Simulation summary

β-LiAl (Fd-3m) was studied in r²SCAN0, where its volume of the unit cell (16 atoms) equals 253.1 Å³.
LaPtAuSn2 (P21/m) was studied in r2SCAN meta-GGA, where its unit cell volume equals 234.3 Å³ and its number of atoms in the cell equals 10.
Within r2SCAN meta-GGA, V6CN5 (Amm2) is found to have a unit cell volume (24 atoms) of 222.6 Å³ and a volume per atom of 9.274 Å³.
Within r2SCAN meta-GGA, Nb2CrAu2 (I4/mmm) is found to have a unit cell volume (10 atoms) of 164.2 Å³.